{"compound": "WSi3", "space_group": "P42/mnm", "method": "r²SCAN", "unit cell volume [Å³]": 278.4, "number of atoms in the cell": 16}
{"compound": "SrHg3Ti4O12", "space_group": "Im-3", "method": "HSEsol", "unit cell volume (Z = 2) [Å³]": 443.6, "volume per atom [Å³]": 11.09}
{"compound": "Fe9BeAl17", "space_group": "P4/mmm", "method": "r²SCAN", "unit cell volume [Å³]": 672.3, "number of formula units Z": 2, "volume per atom [Å³]": 12.45}
{"compound": "CsLiSnBr5Cl", "space_group": "P1", "method": "HSE06", "unit cell volume [Å³]": 338.7, "number of atoms in the cell": 9}
{"compound": "SnF2", "space_group": "P41212", "method": "GGA-PBE", "unit cell volume [Å³]": 240.2, "number of atoms in the cell": 12}
{"compound": "Y2TaNbN4O2", "space_group": "Pm", "method": "LAK", "unit cell volume [Å³]": 134.2, "number of formula units Z": 1}
{"compound": "Ca4Pd3", "space_group": "C2/c", "method": "r²SCAN", "volume of the unit cell (Z = 4) [Å³]": 714.0, "volume per atom [Å³]": 25.50}
{"compound": "Zn2MnTa2O8", "space_group": "C2/c", "method": "r2SCAN+U", "volume of the conventional unit cell [Å³]": 599.6, "number of formula units Z": 4}
{"compound": "Li2I3", "space_group": "R-3c", "method": "LDA", "cell volume (hexagonal axes, Z = 6) [Å³]": 825.1}
{"compound": "ordered Na0.5Li0.5BaAs", "space_group": "P-62m", "method": "PET-OMat-S (machine-learned potential)", "cell volume V [Å³]": 532.0, "number of atoms in the cell": 18, "volume per atom [Å³]": 29.55}
{"compound": "CsMnOsO6", "space_group": "P312", "method": "r²SCAN", "volume of the conventional unit cell (Z = 1) [Å³]": 149.5, "volume per atom [Å³]": 16.62}
{"compound": "La3Ag2Au", "space_group": "Cmmm", "method": "r²SCAN", "volume of the unit cell (Z = 2) [Å³]": 329.0}